Computed values

compound  space group  functional  DOS(EF) [per eV per atom]
Na3Ba7Pd2  Cmmm  DFT-r2SCAN  0.74
Ho₂Ni₂In  Cmmm  DFT-r2SCAN  0.50
Ag₆Zn₅Sn  P2/m  DFT-r2SCAN  0.25
Sr₈IrGa₂  C2/m  DFT-r2SCAN  0.87
LaAgAs  P6₃/mmc  DFT-r2SCAN  0.81
Ti₈Co₂Bi  C2/m  DFT-r2SCAN  0.81
Hf2MoAg  P4/mmm  DFT-r2SCAN  0.73
NdMn₂  Ama2  DFT-r2SCAN  0.65
Sr₂MnPt₃Si₄  P4̄m2  DFT-r2SCAN  0.39
Pd4PtZn3  Pmmm  DFT-r2SCAN  0.30
Sr₂ZrPt₄Sn₃  P4̄m2  DFT-r2SCAN  0.54
Ca₃Au₂In₃  P6̄2m  DFT-r2SCAN  0.42